DFT results

Rh3CaO6 (P2_1/m) was studied in HSE06, where its sizes of the largest moments within atomic spheres (O) equals 0.34 μB and its sizes of the largest moments within atomic spheres (Rh) equals 0.28 μB.
Within HSE06, Os2DyK3O9 (P-3m1) (remark: 4f moments left out) is found to have a sizes of the largest moments within atomic spheres (Os) of 0.69 μB.
Within HSE06, Ag3Na2Cl8 (C2/m) is found to have a sizes of the largest moments within atomic spheres (Ag) of 0.43 μB and a sizes of the largest moments within atomic spheres (Cl) of 0.24 μB.
Within HSE06, Ni2Fe3NbP6O24 (R3) is found to have a sizes of the largest moments within atomic spheres (Fe) of 4.06 μB and a sizes of the largest moments within atomic spheres (Ni) of 1.77 μB.
Within HSE06, AlCrTiO6 (P42nm) is found to have a sizes of the largest moments within atomic spheres (Cr) of 1.06 μB.
Within HSE06, TiMnCaSrO6 (P4mm) is found to have a sizes of the largest moments within atomic spheres (Mn) of 2.53 μB.
Co4Ge5 (P-4c2) was studied in HSE06, where its sizes of the largest moments within atomic spheres (Co) equals 1.61 μB.
Ba6RhS2I3 (C2/m) was studied in HSE06, where its sizes of the largest moments within atomic spheres (Rh) equals 0.15 μB.
CaIrF6 (C2/m) was studied in HSE06, where its sizes of the largest moments within atomic spheres (Ir) equals 0.54 μB.
RhAgF5 (C2/c) was studied in HSE06, where its sizes of the largest moments within atomic spheres (Rh) equals 0.56 μB.
Within HSE06, MoTiBa2O6 (I4/mmm) is found to have a sizes of the largest moments within atomic spheres (Mo) of 1.01 μB.
Within HSE06, LaCe3Ac4N8 (R-3m) is found to have a sizes of the largest moments within atomic spheres (Ce) of 0.82 μB.
nickel metaphosphate (C2/c) was studied in HSE06, where its sizes of the largest moments within atomic spheres (Ni) equals 1.76 μB.